Crystal & Space group & Functional & Unit cell volume [Å³] & Number of atoms in the cell \\
\hline
TlCsTeSe$_3$ & Cmcm, no. 63 & r²SCAN+rVV10 & 907.2 & 24 \\